Simulation summary

## Sr2NiAl4Ge2 (space group I4/mmm)
DFT (r2SCAN) results
incompressibility: 60 GPa

## Zr4Ru7Ge6 (space group Im-3m)
DFT (r2SCAN) results
real part ε_1 of the complex permittivity for 633 nm light: 23
imaginary part of the dielectric constant at a wavelength of 633 nm: 37

## La2Ir3PdAs4 (space group P-4m2)
DFT (r2SCAN) results
D_calc: 11 g/cm3

## La2TeS2 (space group P-3m1), at T = 600 K
r2SCAN+rVV10 results
upper cut-off frequency enclosing 50% of the integrated spectral thermal conductivity κ(ω): 50 1/cm
upper cut-off frequency enclosing 90% of the integrated spectral thermal conductivity κ(ω): 93 1/cm

## KBa2WO6 (space group P21/c)
DFT (r2SCAN) results
net spin moment: 0.10 μB per atom

## PtCuAu2 (space group P4/mmm)
DFT (r2SCAN) results
interband imaginary permittivity ε″ at 0.5 eV: 24
interband imaginary permittivity ε″ at 0.75 eV: 17
interband imaginary permittivity ε″ at 1 eV: 20
interband imaginary permittivity ε″ at 1.25 eV: 22
interband imaginary permittivity ε″ at 1.5 eV: 22
interband imaginary permittivity ε″ at 2 eV: 17

## TiMo2Al2 (1 0 0) (space group P4/mbm), 6.7 Å thin film
rev-vdW-DF2 results
D(E) averaged from about 0.2 eV below to about 0.2 eV above E_F: 0.894 states/eV per atom

## LiGe3P3 (space group Pmc21)
DFT (r2SCAN) results
valence-band separation E_v1 − E_v2: 0.44 eV

## Ca3Pd4Bi8 (space group Pbam)
r2SCAN+rVV10 results
average Bader volume per Ca atom: 14.5 Å^3
average Bader volume per Pd atom: 21.9 Å^3
average Bader volume per Bi atom: 31.8 Å^3

## HfNb4 (space group C2/m)
hybrid DFT (HSE06) results
formation energy: 0.07 eV/atom

## SrCa2Bi2 (space group P-3m1), at T = 300 K
r2SCAN+rVV10 results
Λ_median of heat-carrying phonons: 46 nm
median group speed of heat-conducting phonon modes: 1.7 km s⁻¹
κ-weighted median phonon relaxation time: 26 ps

## a-Al15.1Si14.3Hf6.5O64.2
r2SCAN with HSE06's shift results
remark: a learned potential made the glass
calculated Tauc-plot optical bandgap: 6.151 eV
refractive index (633 nm): 1.673